monoclinic Ca3S6Y2 in C2/m
functional: DFT-r2SCAN
unit cell volume (Z = 2): 537.7 Å³